compound  symmetry  system  functional  remark  result
Mn16TeSe15  I-43m  -  HSE06 hybrid DFT  -  maximum on-site magnetic moment 4.40 μB; magnetization 0.00 T; energetic preference for ferromagnetism over the lowest-lying alternative ordering -89 meV per magnetic atom
Th6MnHg2  P-62m  -  r2SCAN meta-GGA  -  average volume per atom 28.1 Å³ per atom
La2YCo2B2N3  I4/mmm  -  r2SCAN meta-GGA  -  ħω_p (intraband, unscreened) 2.68 eV; minimum Drude plasma frequency over polarization directions 2.13 eV; lowest plasmon energy 12.93 eV; percentage of solar radiation absorbed by an opaque slab 60 %; luminous transmittance of a 10 nm thick film 34 %; spectral extent of optical hyperbolicity 0.00 eV
AgGa9Al2  C2/m  -  r2SCAN meta-GGA  -  stiffness matrix element C11 77.4 GPa; stiffness matrix element C12 55.8 GPa; stiffness matrix element C13 55.5 GPa; stiffness matrix element C22 73.1 GPa; stiffness matrix element C23 45.0 GPa; stiffness matrix element C33 131 GPa
Cs3U2Ge2O11  P21/c  -  r2SCAN+U  -  computed VBM–CBM gap 1.64 eV
Na2In2GeSe6  Cc  -  r2SCAN+rVV10  -  electron effective mass at 9° from the normal to the bc plane 0.34 m₀; electron effective mass along [010] 0.38 m₀; electron m* at 9° relative to the c axis 0.40 m₀
AlGaN (Al fraction 0.633)  P63mc  random alloy  HSE06 hybrid DFT  -  computed band gap including spin-orbit coupling 4.60 eV; computed bowing parameter b of the energy gap 0.50 eV
Ag2HgSiSe2S2  Fmm2  -  HSE06 with spin–orbit coupling  -  undoped conductivity σ along lattice vector a divided by scattering time τ at 600 K 0.00015 ×10¹⁸ per Ω m s; undoped conductivity σ along lattice vector a divided by scattering time τ at 900 K 0.0091 ×10¹⁸ per Ω m s; b-axis electrical conductivity per relaxation time σ/τ of the undoped material at 600 K 0.00018 ×10¹⁸ per Ω m s; b-axis electrical conductivity per relaxation time σ/τ of the undoped material at 900 K 0.011 ×10¹⁸ per Ω m s; relaxation-time-normalized electrical conductivity of the undoped crystal parallel to the c axis at 600 K 8.6e-05 ×10¹⁸ per Ω m s; relaxation-time-normalized electrical conductivity of the undoped crystal parallel to the c axis at 900 K 0.0052 ×10¹⁸ per Ω m s
HgCdS2  P-4m2  holes  r2SCAN with spin–orbit coupling  The undoped crystal's own electrons and holes change the coefficient by 10 μV/K or more up to 10¹⁸ per cm³ at 600 K and up to 10¹⁹ at 900 K, and the second set's often at heavier doping and lower temperature too. Those values, of which some even have their sign reversed, hang on the gap, and on giving electrons and holes the same relaxation time. r2SCAN usually makes a gap too narrow. HSE06 gives these bands a gap of 1.22 eV  peak thermoelectric power factor per relaxation time at 300 K 15 ×10¹⁰ W/(m K² s); peak thermoelectric power factor per relaxation time at 600 K 42 ×10¹⁰ W/(m K² s); peak thermoelectric power factor per relaxation time at 900 K 74 ×10¹⁰ W/(m K² s)
CaCrO4  I41/amd  -  r2SCAN meta-GGA  -  conduction-band effective mass parallel to the ab plane 1.5 m₀; electron effective mass along c 1.4 m₀
MoSi2-type FeAl2  -  -  r2SCAN meta-GGA  -  average volume per atom 12.7 Å³ per atom
Cu3Ag2Au4  C2/m  -  r2SCAN meta-GGA  -  (ρλ)_max (worst transport axis) 10.5 ×10⁻¹⁶ Ω m²
SrCaMgSbAs  Cmc21  -  HSE06 hybrid DFT  -  computed minimum direct band gap 1.64 eV; computed band gap including spin-orbit coupling 1.43 eV; computed direct band gap with SOC 1.53 eV
TaVGe  P-62m  -  r2SCAN meta-GGA  -  DOS at the Fermi level 0.20 per eV per atom
CaNi2(P2O7)2  P1  -  HSE06 hybrid DFT  -  computed minimum direct band gap 1.12 eV
Y2CoF8  C2/m  (111) slab, top layer 2 F, then F  r2SCAN+U  -  surface energy per unit area 0.40 J/m^2
Cu2SiO3(SeO3)  P-1  -  r2SCAN+rVV10  -  average volume per atom 13.1 Å³ per atom
Ca3Al3N5  P-1  -  r2SCAN meta-GGA  -  mean polar LO phonon energy 58 meV
Cs2La2ZrSe6  C2/m  -  r2SCAN+rVV10  -  Cs 5p orbital occupancy per atom 6.0; centroid of the occupied Cs 5p PDOS (E_VBM = 0) -7.98 eV; La 5d orbital occupancy per atom 1.8; La 4f orbital occupancy per atom 0.2; centroid of the occupied La 4f PDOS (E_VBM = 0) -0.75 eV; Zr 4d orbital occupancy per atom 2.5
VZn5Ag2  I4/mmm  -  PET-OMat-S (machine-learned potential)  -  average volume per atom 15.3 Å³ per atom
Sc2RuCo  Fm-3m  -  DFT-LDA  -  formation energy per atom -0.49 eV atom⁻¹
ScRu3Ge  Fm-3m  -  r2SCAN meta-GGA  -  computed VBM–CBM gap 0.00 eV
Cu(NH3)Cl  I213  (312) surface  r2SCAN meta-GGA  -  surface energy per unit area 0.14 J/m^2
Sb2Se2S  R3m  -  vdW-DF-cx  -  softest optical mode frequency at q = 0 (negative if unstable) 56.91 1/cm
Sr4Mn3O10  I4/mmm  -  r2SCAN with spin–orbit coupling  -  magnetocrystalline anisotropy K 0.028 MJ/m³
ScZrPdAu  Pmm2  -  r2SCAN meta-GGA  -  Au 5d orbital occupancy per atom 9.5; centroid of the occupied Au 5d PDOS (E_F = 0) -5.25 eV
ScIr2Si2  I4/mmm  -  r2SCAN meta-GGA  -  magnetic moment 0.00 Bohr magnetons per atom
Ti2Nb4Ni9  C2/m  -  HSE06 hybrid DFT  -  N(E) within ~0.4 eV of E_F 0.646 states/eV per atom
ScCu2In  P63/mmc  -  r2SCAN meta-GGA  -  average Bader volume of Sc 11.5 Å³; average Bader volume of Cu 17.0 Å³; average Bader volume of In 21.5 Å³
film of hafnium oxide (001) [P42/nmc] on barium titanate (100) [Amm2]  -  -  r2SCAN+rVV10  -  ideal work of separation (W_sep) 1.65 J/m^2; minimum interfacial distance 1.92 Å; interface dipole potential step ΔV 0.70 eV
Na2AgYF6  P21/c  -  r2SCAN meta-GGA  -  m_e* 0.66 m₀
a-La–O (40 at.% La and 60 at.% O)  -  Tl substitutional on La, averaged over sites  HSE06 hybrid DFT  this method failed its lab check; a learned potential made the glass  trap level E_t − E_v (0/2-) 2.11 eV; trap depth E_c − E_t (0/2-) 2.64 eV